AlIn$_{2}$GaN$_{4}$ (No. 111) | GFN1-xTB (tight binding) | conventional cell volume: 117.4 Å³ | number of formula units Z: 1
Ca$_{2}$BiF (No. 14) | r2SCAN+rVV10 | cell volume V: 415.0 Å³ | number of formula units Z: 4
In$_{2}$Ga$_{3}$AlAs$_{6}$ (No. 115) | PET-MAD-S 1.6 (machine-learned potential) | volume of the conventional unit cell: 295.7 Å³ | number of formula units Z: 1 | volume per atom: 24.64 Å³
Cs2Hg3Ge2 (I213) | HSE06+D3 | unit cell volume (Z = 4): 1021 Å³
MgSc$_{2}$Ga$_{2}$ (No. 127) | MACE-MPA-0 (machine-learned potential) | volume of the conventional unit cell: 201.4 Å³ | number of formula units Z: 2 | volume per atom: 20.14 Å³
Eu$_{3}$SiO$_{5}$ (No. 186) | r2SCAN | conventional cell volume: 278.1 Å³ | number of atoms in the cell: 18
Fe$_{2}$RuIr (No. 225) | r2SCAN | volume of the conventional unit cell (Z = 4): 210.9 Å³
CsYIn$_{2}$I$_{4}$Br$_{2}$ (No. 1) | LDA | unit cell volume (10 atoms): 410.9 Å³
BaSc$_{2}$(SeO$_{3}$)$_{4}$ (No. 2) | r2SCAN | cell volume (Z = 1): 301.5 Å³ | volume per atom: 15.87 Å³
IrPt$_{6}$Ge (No. 225) | r2SCAN | unit cell volume (Z = 4): 483.2 Å³
HfZrZn$_{2}$Ga$_{4}$ (No. 139) | PBEsol | unit-cell volume: 258.0 Å³ | number of formula units Z: 2
VFeBi (No. 194) | HSE12 (remark: doubtful: the cell isn't fully relaxed) | unit cell volume: 116.2 Å³ | number of atoms in the cell: 6
Ta3Cr (P4/mmm) | r2SCAN | unit cell volume (4 atoms): 65.66 Å³
LaNb$_{7}$O$_{19}$ (No. 188) | r2SCAN | cell volume (54 atoms): 677.7 Å³ | volume per atom: 12.55 Å³
Ba$_{6}$Ge$_{25}$ clathrate | HSE06+D3 | unit cell volume: 2961 Å³ | number of formula units Z: 4
BeAl$_{2}$SeS$_{3}$ (No. 62) | r2SCANh | unit cell volume (Z = 4): 551.3 Å³
Li$_{2}$FeMn$_{3}$O$_{8}$ (No. 160) | MACE-MPA-0 (machine-learned potential) | unit cell volume (hexagonal axes): 440.1 Å³ | number of formula units Z: 3
La$_{4}$Si$_{3}$ (No. 220) | r2SCAN | conventional cell volume: 816.5 Å³ | number of formula units Z: 4
Cr$_{5}$Ni$_{3}$ (No. 65) | r2SCAN | volume of the conventional unit cell: 175.0 Å³ | number of atoms in the cell: 16
Bi$_{2}$ZnZrO$_{6}$ (No. 7) | r2SCAN+rVV10 | conventional cell volume: 272.8 Å³ | number of atoms in the cell: 20
CaAs$_{3}$ (No. 12) | PBEsol | volume of the conventional unit cell: 355.3 Å³ | number of formula units Z: 4
Cu$_{2}$InSn (No. 123) | r2SCAN | volume of the conventional unit cell: 70.88 Å³ | number of atoms in the cell: 4
Cs$_{2}$TaSI$_{5}$ (No. 107) | HSE06 | unit cell volume (18 atoms): 797.6 Å³ | volume per atom: 44.31 Å³
TiW$_{5}$ (No. 65) | PBE | cell volume V (Z = 2): 192.6 Å³
silver (Ag) (No. 225) | optB88-vdW | volume of the conventional unit cell (4 atoms): 71.22 Å³
In2WO6 (P-31m) | LDA | unit cell volume (9 atoms): 104.5 Å³
TaCr$_{6}$Ge$_{6}$ (No. 191) | SOGGA | conventional cell volume: 171.8 Å³ | number of atoms in the cell: 13
4H-germanium | Tersoff (force field) | volume of the conventional unit cell (8 atoms): 181.0 Å³ | volume per atom: 22.63 Å³
HfW$_{2}$TiSi$_{8}$ (No. 38) | PW91 | conventional cell volume: 359.5 Å³ | number of formula units Z: 2
Ti$_{2}$RhS$_{4}$ (No. 12) | PET-MAD-S 1.6 (machine-learned potential) | unit-cell volume (14 atoms): 231.4 Å³
Br6 Na2 Th1 (P-31m, trigonal) | BEEF-vdW | conventional cell volume: 328.0 Å³ | number of atoms in the cell: 9
Li$_{2}$BaEuSb$_{2}$ (No. 164) | r2SCAN | unit cell volume (Z = 1): 174.9 Å³